crystal & symmetry & theory & remark & result \\
\hline
MgO$_{6}$Ti$_{2}$Zn & R3 & PET-OMat-S (machine-learned potential) & - & unit cell volume (hexagonal axes) 318.9 Å³; number of formula units Z 3 \\
GaPO4 & Pmc21 & MACE-MPA-0 (machine-learned potential) & - & unit cell volume 113.6 Å³; number of formula units Z 2; volume per atom 9.463 Å³ \\
BiCl$_{5}$Cs$_{2}$ & Cmcm & r2SCAN+rVV10 & - & unit cell volume (32 atoms) 1193 Å³ \\
Ni5SbSe2 & I4/mmm & r²SCAN & - & unit cell volume 253.1 Å³; number of atoms in the cell 16 \\
BiTeY & P4/nmm & vdW-DF-cx & - & unit cell volume 175.0 Å³; number of formula units Z 2 \\
Al$_{2}$As$_{3}$In & Pmn2$_{1}$ & GGA-PBEsol & - & unit cell volume (12 atoms) 293.6 Å³ \\
CdIn2GeO6 & P-6m2 & SevenNet-l3i5 (machine-learned potential) & - & unit cell volume 135.6 Å³; number of formula units Z 1; volume per atom 13.56 Å³ \\
GeO$_{6}$Si$_{2}$Zn & P3m1 & r²SCAN & - & unit cell volume 102.1 Å³; number of formula units Z 1 \\
O$_{2}$SSb$_{2}$ & C2/c & r²SCAN & - & unit cell volume 397.3 Å³; number of formula units Z 4; volume per atom 19.86 Å³ \\
HfS$_{4}$Sn & P-3m1 & PBE+D3(BJ) & - & unit cell volume 132.8 Å³; number of formula units Z 1; volume per atom 22.13 Å³ \\
NaCl-type zinc telluride & - & PET-OMat-S (machine-learned potential) & - & unit cell volume (8 atoms) 193.5 Å³ \\
AlGa$_{3}$O$_{6}$ & R3 & DFT-LDA & - & unit cell volume (hexagonal axes) 281.0 Å³; number of formula units Z 3 \\
AsB$_{5}$P$_{2}$Sb$_{2}$ & P1 & GGA-PBEsol & - & unit cell volume 141.7 Å³; number of atoms in the cell 10; volume per atom 14.17 Å³ \\
C$_{3}$N$_{3}$Ta$_{2}$W$_{4}$ & P3m1 & PET-OMat-S (machine-learned potential) & - & unit cell volume (Z = 1) 128.9 Å³ \\
CCoCrFeGa & Pmmm & HSE & doubtful & unit cell volume 58.81 Å³; number of atoms in the cell 5; volume per atom 11.76 Å³ \\
copper aluminium ditelluride & I-42d & B3LYP & - & unit cell volume 464.5 Å³; number of atoms in the cell 16 \\
Hf$_{5}$K$_{4}$O$_{12}$ & P-3m1 & HSE & - & unit cell volume (21 atoms) 302.0 Å³; volume per atom 14.38 Å³ \\
AsLiSr & P6$_{3}$/mmc & GGA-PBEsol & - & unit cell volume 138.4 Å³; number of atoms in the cell 6 \\
S$_{2}$Se$_{4}$Ti$_{3}$ & P3m1 & r2SCAN+rVV10 & - & unit cell volume (9 atoms) 190.1 Å³ \\
AsO$_{4}$Rb$_{2}$Tl & Imm2 & r²SCAN & - & unit cell volume 324.1 Å³; number of atoms in the cell 16 \\
CuFeO$_{3}$ & Pnma & r2SCAN+U & - & unit cell volume 207.4 Å³; number of atoms in the cell 20 \\
Cu$_{4}$O$_{21}$Sr$_{7}$Tc$_{6}$ & P2/c & r2SCAN+U & - & unit cell volume (76 atoms) 967.5 Å³; volume per atom 12.73 Å³ \\
CsTl3Cd2Ti2O8 & P-4 & DFT-LDA & doubtful: it relaxed to a cell whose proportions differ from the given one's by over 8% & unit cell volume 279.6 Å³; number of atoms in the cell 16 \\
Hf3V3Ag4 & Amm2 & HSE & - & unit cell volume (20 atoms) 350.3 Å³ \\